Computed values

r2SCAN gives IrTiGe (P-6m2, no. 187) a stiffness matrix element C11 of 383 GPa, a stiffness matrix element C12 of 241 GPa, a stiffness matrix element C13 of 73.4 GPa, a stiffness matrix element C33 of 354 GPa and a stiffness matrix element C44 of 63.4 GPa.
r2SCAN predicts that GaInAuCa (C2/m, no. 12) has a stiffness matrix element C11 of 121 GPa, a stiffness matrix element C12 of 44.5 GPa, a stiffness matrix element C13 of 36.3 GPa, a stiffness matrix element C22 of 127 GPa, a stiffness matrix element C23 of 52.5 GPa and a stiffness matrix element C33 of 105 GPa.
r2SCAN+U predicts that CoBi12O20 sillenite has a stiffness matrix element C11 of 126 GPa, a stiffness matrix element C12 of 29.3 GPa and a stiffness matrix element C44 of 23.3 GPa.
r2SCAN predicts that RhCr3P4 (Pm, no. 6) has a stiffness matrix element C44 of 69.5 GPa, a stiffness matrix element C55 of 123 GPa, a stiffness matrix element C66 of 106 GPa, a stiffness matrix element C15 of 9.9 GPa, a stiffness matrix element C25 of 1.4 GPa and a stiffness matrix element C35 of 2.0 GPa.
r2SCAN predicts that heidornite (Na2Ca3B5O18S2H2Cl) has a stiffness matrix element C44 of 30.1 GPa, a stiffness matrix element C55 of 36.9 GPa, a stiffness matrix element C66 of 58.5 GPa, a stiffness matrix element C15 of 10.6 GPa, a stiffness matrix element C25 of -3.0 GPa and a stiffness matrix element C35 of 2.9 GPa.
r2SCAN+rVV10 gives Rb2CuAuS2 (C2/m) a stiffness matrix element C46 of 0.0 GPa.
r2SCAN gives beta-UO2(SO4) (P21/c) a stiffness matrix element C46 of 5.0 GPa.
r2SCAN predicts that Co3TiSc2 (Cmmm, no. 65) has a stiffness matrix element C11 of 220 GPa, a stiffness matrix element C12 of 74.0 GPa, a stiffness matrix element C13 of 61.5 GPa, a stiffness matrix element C22 of 217 GPa, a stiffness matrix element C23 of 65.7 GPa and a stiffness matrix element C33 of 227 GPa.